Within HSE06 + spin-orbit coupling, the Ge0.875Sn0.125/GaP0.625Sb0.375 heterojunction on Ge(110) is found to have a valence-band offset (Ge0.875Sn0.125 minus GaP0.625Sb0.375) of 0.583 eV and a calculated energy gap of Ge0.875Sn0.125 of 0.266 eV. Sr3Ag2Sn4 in C2/m was studied in r²SCAN, where its density of electronic states at ε_F equals 0.54 per eV per atom. Within r²SCAN, MgPd14In in P4/mmm is found to have a spectral reflectance R(λ) at 450 nm of 61 %, a spectral reflectance R(λ) at 550 nm of 66 %, a spectral reflectance R(λ) at 633 nm of 69 % and a spectral reflectance R(λ) at 650 nm of 69 %. Within AMSET without the carriers' screening of phonons (r²SCAN's bands fitted to HSE06's, with spin-orbit coupling), KInSb3P in Pnma (temperature: 300, bands: hse06, carriers: electrons, doping: 19) is found to have a Seebeck coefficient calculated with AMSET at 300 K and an electron concentration of 10¹⁹ cm⁻³ of -305 uV/K. Within r²SCAN, Zr2RhIrGe2 in Pmc21 is found to have a mean Bader basin volume V_Bader of Zr of 13.8 Å3, a mean Bader basin volume V_Bader of Rh of 18.7 Å3, a mean Bader basin volume V_Bader of Ir of 21.4 Å3 and a mean Bader basin volume V_Bader of Ge of 16.3 Å3. Within HSE, the K(Ba) defect in Ba3As2P4O16 in C2/c (8f site at (0.21, 0.07, 0.77)) (remark: further charges may be stable) is found to have a (0/-) acceptor level above the valence band of 0.66 eV and a (0/-) acceptor level below the conduction band of 5.51 eV. Y2MgCu9 in R-3m was studied in r²SCAN, where its Y 4d orbital occupancy per atom equals 2.5, its E_F-referenced center of mass of the occupied Y 4d partial DOS equals -2.51 eV, its Cu 3d orbital occupancy per atom equals 9.8 and its E_F-referenced center of mass of the occupied Cu 3d partial DOS equals -3.22 eV. TlNpGeSe3 in P21/m was studied in r²SCAN+rVV10, where its Ge 4s orbital occupancy per atom equals 1.7, its DOS-weighted average of E − E_VBM over occupied Ge 4s states equals -8.00 eV, its Ge 4p orbital occupancy per atom equals 2.1, its Se 4p orbital occupancy per atom equals 4.4 and its DOS-weighted average of E − E_VBM over occupied Se 4p states equals -3.17 eV. CsH2SI in Pmma was studied in r²SCAN+rVV10, where its average electron effective mass equals 0.52 m₀. Within HSE06 with spin-orbit coupling, AgMg2AlTe4 in I-42m is found to have a calculated bandgap energy of 2.5 eV. Within r²SCAN+rVV10, US2Br2 in C2/m is found to have an in-plane effective electron mass m*_e,∥ of 19 m₀, a m*_DOS (electrons) of 11 m₀, a N_c at 300 K of 9.5e+20 per cm³, an energy separation to the next conduction band of the same spin of 0.00 eV, an effective hole mass for density of states calculations of 24 m₀ and a valence-band effective DOS at 300 K of 3e+21 per cm³. Within r²SCAN+rVV10, YbMg2Sb2 in P-3m1 is found to have a bulk modulus B of 47 GPa. The F(Te) defect in YAgTe2 in P-421m (in the growth regime where the defect forms most readily) was studied in r²SCAN+rVV10 with HSE06 band edges (remark: further charges may be stable), where its ΔE_f(q = +1) with the Fermi energy at the VBM equals 1.50 eV, its ΔE_f(q = 0) with the Fermi energy at the VBM equals 2.70 eV and its ΔE_f(q = -1) with the Fermi energy at the VBM equals 3.89 eV. Mg3Ir2H12 in Cm was studied in r²SCAN, where its mean Bader basin volume V_Bader of Mg equals 5.7 Å3, its mean Bader basin volume V_Bader of Ir equals 21.1 Å3 and its mean Bader basin volume V_Bader of H equals 7.2 Å3. Within optPBE-vdW, ordered In0.5Ga0.5Sn in P4/mmm is found to have an average volume per atom of 27 Å³/atom. Within r²SCAN, LaAl3Ge3 in R-3 is found to have a La 5d orbital occupancy per atom of 1.9, an E_F-referenced center of mass of the occupied La 5d partial DOS of -2.91 eV, a La 4f orbital occupancy per atom of 0.2, an E_F-referenced center of mass of the occupied La 4f partial DOS of -1.52 eV, an Al 3p orbital occupancy per atom of 1.8 and an E_F-referenced center of mass of the occupied Al 3p partial DOS of -4.42 eV. HgGa4P4Se in R3m was studied in r²SCAN+D3(BJ), where its formation energy from the elements equals -0.4 eV atom⁻¹. rock-salt EuSe in Fm-3m was studied in r²SCAN+rVV10, where its ratio of bulk to shear moduli (K/G) equals 1.39, its speed of longitudinal sound waves equals 3.77 km s⁻¹, its transverse elastic wave velocity v_t equals 2.28 km s⁻¹, its average sound speed v_avg equals 2.52 km s⁻¹, its θ_D equals 247 K and its lower limit of lattice thermal conductivity equals 0.50 W/(m K). As measured, it has a Debye temperature of 232 K (NaCl type, from elastic constants). Within HSE, the Cl(O) defect in YSc3O6 in Ia-3 (remark: further charges may be stable) is found to have a PL FWHM (300 K, hole capture, initial charge 0) of 0.68 eV. Within r²SCAN+rVV10 with HSE06 band edges, I4/mmm In(110) on I-42d ZnGeP2(100) (remark: this method failed a lab check: a barrier's change between two metals on one substrate) is found to have an electron barrier height of 1.28 eV and a hole barrier height of 0.589 eV. Within GGA-PBEsol, KMgCuS2 in P2/c (applied [001]–[010] shear of +1.5%) (remark: without LO-TO splitting) is found to have a highest optical phonon frequency at Γ of 420 cm⁻¹. Zr2AuCu in P4/mmm was studied in HSE, where its lowest Γ-point phonon frequency excluding acoustic modes (imaginary reported as negative) equals 49.20 cm⁻¹. Within r²SCAN+rVV10, P-4m2 InGaSb2(100) [zincblende (110)] on F-43m GaP(110) is found to have a W_sep of 0.72 J m-2, a closest atomic contact across the interface of 2.55 angstrom and an interface dipole potential of -0.40 eV. Sn-119 Moessbauer spectrometry of PrAuSn in P63/mmc was studied in r²SCAN, where its isomer shift at Sn nuclei (CaSnO3 or SnO2 standard) equals 1.68 mm/s, its quadrupole splitting (QS) at the Sn site equals 0.48 mm/s, its Sn-site V_zz equals -5.81 ×10²¹ V/m² and its asymmetry parameter of the electric field gradient at Sn equals 0.00.